DFT results

| crystal | symmetry | method | result |
|---|---|---|---|
| Ni2FeTe3 | P21/m | r²SCAN+rVV10 | site-projected magnetic moment of Fe 3.06 μB |
| hexagonal CuSc<sub>6</sub>As<sub>2</sub> | P-62m, no. 189 | r2SCAN meta-GGA | site-projected magnetic moment of Cu 0.10 μB; site-projected magnetic moment of As -0.04 μB |
| orthorhombic Np<sub>2</sub>Rb<sub>2</sub>S<sub>5</sub> | Cmce, no. 64 | r²SCAN+rVV10 | site-projected magnetic moment of Np 2.97 μB |
| monoclinic K<sub>4</sub>Na<sub>2</sub>FeH<sub>3</sub>F<sub>12</sub> | P2, no. 3 | r²SCAN+U | site-projected magnetic moment of Fe 4.08 μB |
| tetragonal Ir<sub>2</sub>RhY<sub>3</sub> | P4/mmm, no. 123 | r2SCAN meta-GGA | site-projected magnetic moment of Ir 0.23 μB |
| orthorhombic PuBa<sub>3</sub>Se<sub>7</sub> | Imm2, no. 44 | r²SCAN+rVV10 | site-projected magnetic moment of Pu 4.24 μB |
| tetragonal Cu<sub>5</sub>HfSc<sub>4</sub> | P4/mmm, no. 123 | r2SCAN meta-GGA | site-projected magnetic moment of Hf 0.16 μB |
| Ti6FeCo5 | Cmmm | r2SCAN meta-GGA | site-projected magnetic moment of Fe 1.46 μB |
| cubic RuGd<sub>2</sub>Li | Fm-3m, no. 225 | r2SCAN meta-GGA | site-projected magnetic moment of Li 0.13 μB; site-projected magnetic moment of Gd 7.20 μB; site-projected magnetic moment of Ru -0.50 μB |
| orthorhombic Pd<sub>5</sub>NiFe<sub>6</sub> | Immm, no. 71 | r2SCAN meta-GGA | site-projected magnetic moment of Ni 0.86 μB |
| tetragonal PdY<sub>4</sub> | I-42d, no. 122 | r2SCAN meta-GGA | site-projected magnetic moment of Y 0.14 μB; site-projected magnetic moment of Pd 0.04 μB |
| monoclinic Pd<sub>2</sub>Fe<sub>2</sub>ZrHf<sub>2</sub>As<sub>4</sub> | Pm, no. 6 | r2SCAN meta-GGA | site-projected magnetic moment of Zr -0.18 μB |